DFT results

With r2SCAN meta-GGA, we obtain for RbGaO2 (Pbca) an electron density of states mass of 0.37 m_e, an effective density of conduction states at 300 K of 5.6e+18 per cm³, a distance to the next conduction band of 0.65 eV, a hole mass of 5.4 m_e, a hole density of states mass of 8.4 m_e and an effective density of valence states at 300 K of 6.1e+20 per cm³.
With r²SCAN+rVV10, we obtain for YScSe3 (C2, #5) an electron density of states mass of 0.58 m_e, an effective density of conduction states at 300 K of 1.1e+19 per cm³, a distance to the next conduction band of 1.04 eV, a hole mass of 0.46 m_e, a hole density of states mass of 0.51 m_e and an effective density of valence states at 300 K of 9e+18 per cm³.
With r²SCAN+rVV10, we obtain for Rb2CdSnCl6 (R-3) an electron density of states mass of 0.85 m_e, an effective density of conduction states at 300 K of 2e+19 per cm³, a distance to the next conduction band of 1.67 eV, a hole mass of 0.84 m_e, a hole density of states mass of 2.7 m_e and an effective density of valence states at 300 K of 1.1e+20 per cm³.
With r²SCAN+U, we obtain for LiAc2MoO6 (P2_1/c, #14) an electron density of states mass of 3.3 m_e, an effective density of conduction states at 300 K of 1.5e+20 per cm³, a distance to the next conduction band of its spin of 0.00 eV, a distance to the conduction bottom of the other spin of 0.44 eV, a hole mass of 3.9 m_e and a hole density of states mass of 2.5 m_e.
With r2SCAN meta-GGA, we obtain for CaYCuS3 (Cmcm, #63) an electron density of states mass of 0.91 m_e, an effective density of conduction states at 300 K of 2.2e+19 per cm³, a distance to the next conduction band of 0.37 eV, a hole mass of 1.3 m_e, a hole density of states mass of 1.7 m_e and an effective density of valence states at 300 K of 5.6e+19 per cm³.
With r²SCAN+rVV10, we obtain for Rb4Hg3Cl10 (I4/mmm) an electron density of states mass of 0.43 m_e, an effective density of conduction states at 300 K of 7.2e+18 per cm³, a distance to the next conduction band of 1.02 eV, a hole mass of 0.75 m_e, a hole density of states mass of 1.2 m_e and an effective density of valence states at 300 K of 3.2e+19 per cm³.
Calculations on K5H3S5O14 (C2/m, #12) with r2SCAN meta-GGA yield an electron density of states mass of 6.4 m_e, an effective density of conduction states at 300 K of 4.1e+20 per cm³, a distance to the next conduction band of 0.03 eV, a hole density of states mass of 19 m_e, an effective density of valence states at 300 K of 2.1e+21 per cm³ and a distance to the next valence band of 0.00 eV.
With r2SCAN meta-GGA, we obtain for Sr2BeUS5 (Cmc21) an electron density of states mass of 9.8 m_e, an effective density of conduction states at 300 K of 7.7e+20 per cm³, a distance to the next conduction band of its spin of 0.00 eV, a hole mass of 1.4 m_e, a hole density of states mass of 2.4 m_e and an effective density of valence states at 300 K of 9.3e+19 per cm³.
Calculations on Cu2Fe3Nb(PO4)6 (P1, #1) with r²SCAN+U yield an electron density of states mass of 9.7 m_e, an effective density of conduction states at 300 K of 7.6e+20 per cm³, a distance to the next conduction band of its spin of 1.65 eV, a distance to the conduction bottom of the other spin of 0.40 eV, a hole mass of 10 m_e and a hole density of states mass of 5.2 m_e.
Calculations on C16H12N4O22Rb2U (P-1) with r²SCAN+U yield an electron density of states mass of 19 m_e, an effective density of conduction states at 300 K of 2.1e+21 per cm³, a distance to the next conduction band of 0.08 eV, a hole mass of 12 m_e, a hole density of states mass of 9.9 m_e and an effective density of valence states at 300 K of 7.8e+20 per cm³.
With r²SCAN+U+rVV10, we obtain for C8H13BaCoNO10 (P-1, #2) an electron density of states mass of 6.2 m_e, an effective density of conduction states at 300 K of 3.9e+20 per cm³, a distance to the next conduction band of its spin of 0.06 eV, a distance to the conduction bottom of the other spin of 0.47 eV, a hole mass of 7.3 m_e and a hole density of states mass of 3.3 m_e.
Calculations on RbBeH3 (P2_1/c, #14) with r2SCAN meta-GGA yield an electron density of states mass of 2.0 m_e, an effective density of conduction states at 300 K of 6.9e+19 per cm³, a distance to the next conduction band of 0.09 eV, a hole mass of 1.4 m_e, a hole density of states mass of 1.5 m_e and an effective density of valence states at 300 K of 4.6e+19 per cm³.
Calculations on Cd5ZnO6 (C2/m, #12) with r2SCAN meta-GGA yield an electron density of states mass of 0.15 m_e, an effective density of conduction states at 300 K of 1.5e+18 per cm³, a distance to the next conduction band of 4.77 eV, a hole mass of 1.1 m_e, a hole density of states mass of 5.9 m_e and an effective density of valence states at 300 K of 3.6e+20 per cm³.
With r²SCAN+U, we obtain for NiSe3O9 (Cc, #9) an electron density of states mass of 4.1 m_e, an effective density of conduction states at 300 K of 2.1e+20 per cm³, a distance to the next conduction band of its spin of 0.11 eV, a hole mass of 8.5 m_e, a hole density of states mass of 9.4 m_e and an effective density of valence states at 300 K of 7.3e+20 per cm³.
Calculations on Ba5Re3O15Cl (P6_3cm, #185) with r2SCAN meta-GGA yield an electron density of states mass of 18 m_e, an effective density of conduction states at 300 K of 1.9e+21 per cm³, a distance to the next conduction band of 0.00 eV, a hole mass of 16 m_e, a hole density of states mass of 12 m_e and an effective density of valence states at 300 K of 1.1e+21 per cm³.
With r2SCAN meta-GGA, we obtain for Ba3MgIrO6 (R-3c, #167) an electron density of states mass of 6.6 m_e, an effective density of conduction states at 300 K of 4.2e+20 per cm³, a distance to the next conduction band of its spin of 0.00 eV, a distance to the conduction bottom of the other spin of 2.68 eV, a hole mass of 2.8 m_e and a hole density of states mass of 2.2 m_e.
With r²SCAN+rVV10, we obtain for K2AgSnCl8 (P-1, #2) an electron density of states mass of 11 m_e, an effective density of conduction states at 300 K of 9e+20 per cm³, a distance to the next conduction band of its spin of 1.75 eV, a hole mass of 29 m_e, a hole density of states mass of 12 m_e and an effective density of valence states at 300 K of 1e+21 per cm³.
With r2SCAN meta-GGA, we obtain for Al2GeO5 (Cmcm) an electron density of states mass of 0.46 m_e, an effective density of conduction states at 300 K of 7.9e+18 per cm³, a distance to the next conduction band of 0.80 eV, a hole mass of 2.5 m_e, a hole density of states mass of 3.8 m_e and an effective density of valence states at 300 K of 1.9e+20 per cm³.
Calculations on Ba3Er2O5F2 (I4/mmm) with r2SCAN meta-GGA yield an electron density of states mass of 0.54 m_e, an effective density of conduction states at 300 K of 9.8e+18 per cm³, a distance to the next conduction band of 0.10 eV, a hole mass of 1.3 m_e, a hole density of states mass of 4.5 m_e and an effective density of valence states at 300 K of 2.4e+20 per cm³.
With r²SCAN+U, we obtain for MgTi2O4 (P1, #1) an electron density of states mass of 5.5 m_e, an effective density of conduction states at 300 K of 3.3e+20 per cm³, a distance to the next conduction band of its spin of 0.06 eV, a distance to the conduction bottom of the other spin of 0.15 eV, a hole mass of 4.7 m_e and a hole density of states mass of 7.1 m_e.
Calculations on Ba2AcSbO6 (C2/m) with r2SCAN meta-GGA yield an electron density of states mass of 0.42 m_e, an effective density of conduction states at 300 K of 6.7e+18 per cm³, a distance to the next conduction band of 0.59 eV, a hole mass of 4.4 m_e, a hole density of states mass of 7.2 m_e and an effective density of valence states at 300 K of 4.8e+20 per cm³.
Calculations on trirutile-type Li2MoF6 (P4_2/mnm, #136) with r²SCAN+U yield an electron density of states mass of 12 m_e, an effective density of conduction states at 300 K of 1e+21 per cm³, a distance to the next conduction band of its spin of 0.00 eV, a distance to the conduction bottom of the other spin of 1.16 eV, a hole mass of 10 m_e and a hole density of states mass of 5.5 m_e.
With r2SCAN meta-GGA, we obtain for Rb2Np2O7 (Imma) an electron density of states mass of 2.3 m_e, an effective density of conduction states at 300 K of 8.8e+19 per cm³, a distance to the next conduction band of its spin of 0.01 eV, a distance to the conduction bottom of the other spin of 0.08 eV, a hole density of states mass of 26 m_e and an effective density of valence states at 300 K of 3.3e+21 per cm³.
Calculations on BaTe4O9 (C2/c, #15) with r2SCAN meta-GGA yield an electron density of states mass of 2.0 m_e, an effective density of conduction states at 300 K of 7.1e+19 per cm³, a distance to the next conduction band of 0.00 eV, a hole mass of 2.9 m_e, a hole density of states mass of 3.8 m_e and an effective density of valence states at 300 K of 1.9e+20 per cm³.
Calculations on B-type Ho2Si2O7 with r2SCAN meta-GGA yield an electron density of states mass of 0.53 m_e, an effective density of conduction states at 300 K of 9.7e+18 per cm³, a distance to the next conduction band of 0.45 eV, a hole mass of 16 m_e, a hole density of states mass of 8.6 m_e and an effective density of valence states at 300 K of 6.3e+20 per cm³.
Calculations on AlAsO4 (Cmcm) with r2SCAN meta-GGA yield an electron density of states mass of 0.42 m_e, an effective density of conduction states at 300 K of 6.9e+18 per cm³, a distance to the next conduction band of 1.76 eV, a hole mass of 2.5 m_e, a hole density of states mass of 6.7 m_e and an effective density of valence states at 300 K of 4.3e+20 per cm³.
With r²SCAN+rVV10, we obtain for ordered Ga0.5Al0.5Te (P-6m2, #187) an electron density of states mass of 1.0 m_e, an effective density of conduction states at 300 K of 2.6e+19 per cm³, a distance to the next conduction band of 0.25 eV, a hole mass of 0.35 m_e, a hole density of states mass of 0.56 m_e and an effective density of valence states at 300 K of 1.1e+19 per cm³.
With r2SCAN meta-GGA, we obtain for NaBiCd2F8 (I4/mmm, #139) an electron density of states mass of 1.0 m_e, an effective density of conduction states at 300 K of 2.5e+19 per cm³, a distance to the next conduction band of 1.75 eV, a hole mass of 3.9 m_e, a hole density of states mass of 6.3 m_e and an effective density of valence states at 300 K of 4e+20 per cm³.
Calculations on Rb2Hg2PdBr8 (C2/m, #12) with r²SCAN+rVV10 yield an electron density of states mass of 6.0 m_e, an effective density of conduction states at 300 K of 3.6e+20 per cm³, a distance to the next conduction band of 0.72 eV, a hole mass of 7.5 m_e, a hole density of states mass of 8.4 m_e and an effective density of valence states at 300 K of 6.1e+20 per cm³.
With r²SCAN+rVV10, we obtain for Ca4SiBr4 (C2/m, #12) an electron density of states mass of 0.82 m_e, an effective density of conduction states at 300 K of 1.9e+19 per cm³, a distance to the next conduction band of 0.71 eV, a hole mass of 0.78 m_e, a hole density of states mass of 2.0 m_e and an effective density of valence states at 300 K of 7.3e+19 per cm³.
With r²SCAN+rVV10, we obtain for TlLaTiO4 (P4/nmm, #129) an electron density of states mass of 2.3 m_e, an effective density of conduction states at 300 K of 8.8e+19 per cm³, a distance to the next conduction band of 0.00 eV, a hole mass of 1.1 m_e, a hole density of states mass of 3.3 m_e and an effective density of valence states at 300 K of 1.5e+20 per cm³.
With r²SCAN+rVV10, we obtain for C26H34I2N6Ni (P-1, #2) an electron density of states mass of 7.8 m_e, an effective density of conduction states at 300 K of 5.4e+20 per cm³, a distance to the next conduction band of 0.03 eV, a hole mass of 41 m_e, a hole density of states mass of 16 m_e and an effective density of valence states at 300 K of 1.5e+21 per cm³.